Calculated properties

Formula; Space group; measured; Method; Remark; Result
half-Heusler TiNiSn; F-43m; -; the RPA on formation and cohesion (on PBE's orbitals); -; "formation energy in the random phase approximation -0.59 eV/atom; RPA cohesive energy 4.41 eV/atom"
B2 RuSi; -; RuSi (phase not stated): formation enthalpy = -67 kJ/mol, or -0.347 eV/atom (298 K); the RPA on formation and cohesion (on PBEsol's orbitals); -; "formation energy in the random phase approximation -0.58 eV/atom; RPA cohesive energy 6.00 eV/atom"
KRh₂As₂; I4/mmm; -; the RPA on formation and cohesion (on PBEsol's orbitals); from grey As; formation energy in the random phase approximation -0.58 eV/atom
LiRh₂Bi; Fm-3m; -; the RPA on formation and cohesion (on PBEsol's orbitals); -; "formation energy in the random phase approximation -0.31 eV/atom; RPA cohesive energy 4.01 eV/atom"